r2SCAN+U predicts that rhombohedral Mn3LaBa4O12 [R-3m] (at 300 K) (remark: metallic, and in good metals electrons carry most of the heat; the lattice part leaves out scattering by electrons, so may be too high) has a single-grain lattice thermal conductivity κ_l (a axis, 100 nm grain) of 1.2 W/m·K, a grain-interior phonon thermal conductivity parallel to b at 100 nm grain size of 1.2 W/m·K and a single-grain lattice thermal conductivity κ_l (c axis, 100 nm grain) of 1.3 W/m·K.
r2SCAN+U gives orthorhombic MnFeP2O8 [Pmn2_1] (at 300 K) a single-grain lattice thermal conductivity κ_l (a axis, 100 nm grain) of 4.0 W/m·K, a grain-interior phonon thermal conductivity parallel to b at 100 nm grain size of 2.6 W/m·K and a single-grain lattice thermal conductivity κ_l (c axis, 100 nm grain) of 3.2 W/m·K.
DFT (r2SCAN) predicts that tetragonal MoNa3O4Cl [P4/nmm] (at 300 K) has a single-grain lattice thermal conductivity κ_l (a axis, 100 nm grain) of 1.2 W/m·K, a grain-interior phonon thermal conductivity parallel to b at 100 nm grain size of 1.2 W/m·K and a single-grain lattice thermal conductivity κ_l (c axis, 100 nm grain) of 1.0 W/m·K.
r2SCAN+U predicts that monoclinic Ni2Li3SbO6 [C2/m] (at 300 K) has a single-grain lattice thermal conductivity κ_l (a axis, 100 nm grain) of 4.1 W/m·K, a grain-interior phonon thermal conductivity parallel to b at 100 nm grain size of 4.0 W/m·K and a single-grain lattice thermal conductivity κ_l (c axis, 100 nm grain) of 2.6 W/m·K.